Simulation summary

Formula & Symmetry & Method & Remark & Result \\
\hline
HfTi$_2$NiPd$_3$As$_4$ & Pm & r2SCAN & - & unit cell volume 182.8 Å³; number of formula units Z 1 \\
WMoN$_4$ & P$\bar{6}$m2 & r2SCAN & - & unit cell volume 56.82 Å³; number of formula units Z 1 \\
BaPt$_2$P$_3$ & P2$_1$/c & r2SCAN & - & unit cell volume (24 atoms) 543.6 Å³ \\
Mn2Ag5Ga & Pbam & PET-OMat-S (machine-learned potential) & not the ground state & unit cell volume 272.6 Å³; number of atoms in the cell 16 \\
Sr$_2$PdSn$_6$ & Cmce & PBEsol & - & unit cell volume 1989 Å³; number of formula units Z 8 \\
AlInN2 & P-4m2 & PBE & - & unit cell volume (4 atoms) 52.56 Å³ \\
Hg$_5$ZnS$_2$Te$_4$ & P3m1 & r2SCAN & - & unit cell volume (12 atoms) 373.3 Å³; volume per atom 31.11 Å³ \\
Pb$_2$ZrSnO$_6$ & Cm & r2SCAN & - & unit cell volume 284.9 Å³; number of atoms in the cell 20; volume per atom 14.24 Å³ \\
ScMnRh$_2$ & P4/mmm & SevenNet-0 (machine-learned potential) & - & unit cell volume 62.37 Å³; number of atoms in the cell 4 \\
pyrochlore indium germanate & - & SevenNet-0 (machine-learned potential) & - & unit cell volume 962.8 Å³; number of formula units Z 8 \\
Ti$_2$N$_2$O & Cc & PET-OMat-S (machine-learned potential) & - & unit cell volume (20 atoms) 212.2 Å³ \\
V2OF2 & C2/c & r2SCAN+U+rVV10 & - & unit cell volume (20 atoms) 233.6 Å³ \\
wurtzite gallium(III) phosphide & P6$_3$mc & MS2 & - & unit cell volume (Z = 2) 82.86 Å³ \\
MgAgAs-type PrPtBi & - & r2SCAN & - & unit cell volume 324.7 Å³; number of formula units Z 4; volume per atom 27.06 Å³ \\
Li4TiGeO6 & Cm & r2SCAN & - & unit cell volume (24 atoms) 259.2 Å³; volume per atom 10.80 Å³ \\
Y2Pd6B & R-3m & r2SCAN & - & unit cell volume (hexagonal axes, Z = 3) 437.4 Å³ \\
VIrRh$_2$ & P4/mmm & PBEsol & - & unit cell volume 53.48 Å³; number of formula units Z 1 \\
Sr$_2$BiSbO$_4$BrCl & Pm & PET-OMat-S+D3(BJ) (machine-learned potential) & - & unit cell volume 219.9 Å³; number of formula units Z 1 \\
Pt3InB & R-3m & r2SCAN & - & unit cell volume (hexagonal axes, 30 atoms) 481.2 Å³; volume per atom 16.04 Å³ \\
Y4BiP3S4 & I-42m & PET-OMat-S (machine-learned potential) & - & unit cell volume (Z = 2) 502.9 Å³ \\
InBr$_3$ (indium(III) bromide) & C2/m & optB88-vdW & - & unit cell volume (16 atoms) 505.4 Å³ \\
Zr5Sb3 & P63/mcm & r2SCAN & - & unit cell volume 361.3 Å³; number of formula units Z 2; volume per atom 22.58 Å³ \\
Yb$_2$(BO$_3$)F & Amm2 & r2SCAN & - & unit cell volume 181.6 Å³; number of formula units Z 2 \\
Cu$_2$MnSb & P4/mmm & r2SCAN & - & unit cell volume 60.72 Å³; number of formula units Z 1 \\
B2 HfCo & - & r2SCAN+rVV10 & - & unit cell volume 31.46 Å³; number of atoms in the cell 2; volume per atom 15.73 Å³ \\
Y$_2$In$_3$ & P4/mbm & r2SCAN & - & unit cell volume 265.8 Å³; number of formula units Z 2; volume per atom 26.58 Å³ \\
ZnIn$_2$S$_4$ (indium zinc sulfide) & P$\bar{4}$2m & LDA & - & unit cell volume 156.7 Å³; number of formula units Z 1 \\
Sc$_8$Si & I4/mmm & HSE06 & - & unit cell volume 415.0 Å³; number of formula units Z 2 \\
ScZnInC2 & P-4m2 & PET-OMAD-S (machine-learned potential) & - & unit cell volume 75.44 Å³; number of formula units Z 1 \\
CoPdSi & P63/mmc & PBEsol & - & unit cell volume (Z = 2) 72.23 Å³ \\
Hf$_2$N$_2$Po & C2/c & r2SCAN+rVV10 & - & unit cell volume (20 atoms) 377.8 Å³ \\
Ti$_2$Te$_2$S & P2$_1$/m & r2SCAN & - & unit cell volume 234.8 Å³; number of formula units Z 2 \\